C4H8N3O4P (#1) by r2SCAN+D3(BJ) -> calculated bandgap energy 3.72 eV
SrIrRhO6 (P-31c) by TASK -> calculated bandgap energy 0.00 eV